compound	symmetry	theory	remark	result
tetragonal HgGeMoBr$_{6}$	#129	r2SCAN+rVV10	-	crystal density 4.73 g cm⁻³; decomposition energy (negative if stable) 268 meV atom⁻¹; E$_{coh}$ per atom 2.57 eV/atom; electronic density of states at the Fermi level N(E$_{F}$) 0.18 per eV per atom
trigonal Tl$_{2}$SrPbSi$_{2}$Te$_{6}$	#163	r2SCAN+rVV10	-	crystal density 5.89 g cm⁻³; decomposition energy (negative if stable) 15 meV atom⁻¹; E$_{coh}$ per atom 3.42 eV/atom
rhombohedral LaAlSe$_{3}$	#167	DFT-r2SCAN	-	crystal density 5.589 g cm⁻³; mean distance to the closest neighbouring atom 2.627 angstrom; unit cell dimension a 7.158 angstrom; unit-cell parameter c 16.18 angstrom; mean bond length between the Se site and its 2 nearest neighbours 2.545 angstrom
tetragonal VGa	#123	DFT-r2SCAN	-	crystal density 6.98 g cm⁻³
monoclinic BaLaNbO$_{5}$	#14	DFT-r2SCAN	-	crystal density 6.09 g cm⁻³; decomposition energy (negative if stable) 92 meV atom⁻¹; E$_{coh}$ per atom 6.60 eV/atom
glassy zinc gallium zirconium oxide (Ga/(Zn+Ga+Zr) = 0.28, Zr/(Zn+Ga+Zr) = 0.17)	-	r2SCAN+rVV10	a learned potential made the glass	volumetric mass density 5.43 g cm⁻³
monoclinic CuB3S4	C2/m, no. 12	DFT-r2SCAN	-	crystal density 3.24 g cm⁻³; E$_{coh}$ per atom 4.70 eV/atom
tetragonal MgIn$_{6}$Sn	#123	DFT-r2SCAN	-	crystal density 6.78 g cm⁻³
Heusler Pd$_{2}$ZrSn	-	DFT-r2SCAN	elastically unstable	crystal density 9.80 g cm⁻³
rhombohedral BaSrAuAl	#160	r2SCAN+rVV10	-	crystal density 4.98 g cm⁻³
BeCu2PbSe4	Ama2	DFT-r2SCAN	-	crystal density 6.071 g cm⁻³; mean distance to the closest neighbouring atom 2.363 angstrom; unit cell dimension a 7.945 angstrom; b-axis lattice constant 7.975 angstrom; unit-cell parameter c 11.38 angstrom
tetragonal RhPt$_{4}$Au$_{4}$	#139	DFT-r2SCAN	-	crystal density 19.21 g cm⁻³; mean distance to the closest neighbouring atom 2.784 angstrom; unit cell dimension a 8.485 angstrom; unit-cell parameter c 4.013 angstrom; mean interatomic distance between platinum and its 12 nearest neighbouring atoms 2.826 angstrom; mean interatomic distance between rhodium and its 12 nearest neighbouring atoms 2.801 angstrom
glassy aluminum boron calcium silicon oxide (B/(Al+B+Ca+Si) = 0.29, Ca/(Al+B+Ca+Si) = 0.17, Si/(Al+B+Ca+Si) = 0.12)	-	r2SCAN+rVV10	a learned potential made the glass	mass per unit volume 2.632 g cm⁻³; Young modulus 84.000 GPa; average cation coordination 4.327; average nearest-neighbor bond length 1.847 angstrom; formation energy -3.037 eV/atom
Y2VPO8	I-4m2	DFT-r2SCAN	-	crystal density 4.234 g cm⁻³; mean distance to the closest neighbouring atom 1.739 angstrom; unit cell dimension a 7.030 angstrom; unit-cell parameter c 6.154 angstrom; mean bond length between the P site and its 4 nearest neighbours 1.547 angstrom
TaVO4	I41md	r2SCAN+U	-	crystal density 7.38 g cm⁻³; decomposition energy (negative if stable) -46 meV atom⁻¹
glassy IGTO (In:Ga:Sn = 71:23:6)	-	r2SCAN+rVV10	a learned potential made the glass	volumetric mass density 6.58 g cm⁻³
hexagonal Sc$_{3}$Au$_{2}$Hg$_{3}$	#189	DFT-r2SCAN	-	crystal density 11.38 g cm⁻³; decomposition energy (negative if stable) -5 meV atom⁻¹; E$_{coh}$ per atom 3.13 eV/atom; electronic density of states at the Fermi level N(E$_{F}$) 0.70 per eV per atom
cubic Ba$_{4}$Be$_{4}$Ge$_{19}$	#217	DFT-r2SCAN	-	crystal density 5.70 g cm⁻³; decomposition energy (negative if stable) -5 meV atom⁻¹; E$_{coh}$ per atom 3.88 eV/atom
monoclinic BiInTa$_{2}$O$_{8}$	#13	DFT-r2SCAN	-	crystal density 8.85 g cm⁻³; decomposition energy (negative if stable) 13 meV atom⁻¹; E$_{coh}$ per atom 6.13 eV/atom
SiSF8	R3m	r2SCAN+rVV10	-	crystal density 2.47 g cm⁻³; decomposition energy (negative if stable) 72 meV atom⁻¹; E$_{coh}$ per atom 4.04 eV/atom
La4Cu3Bi8	P-4m2	r2SCAN+rVV10	-	crystal density 9.61 g cm⁻³
TaTi2S2Se4	Cm	r2SCAN+D3(BJ)	-	crystal density 5.745 g cm⁻³; mean distance to the closest neighbouring atom 2.484 angstrom; unit cell dimension a 6.024 angstrom; b-axis lattice constant 10.43 angstrom; unit-cell parameter c 6.042 angstrom; β angle of the conventional unit cell 90.16 degrees
glassy Te-As-Se (30 at.% As and 14 at.% Se, balance Te)	-	r2SCAN+rVV10	a learned potential made the glass	volumetric mass density 5.32 g cm⁻³
RbGd2AlTa2O10	P21/c	r2SCAN+rVV10	-	crystal density 7.52 g cm⁻³; decomposition energy (negative if stable) 22 meV atom⁻¹; E$_{coh}$ per atom 7.01 eV/atom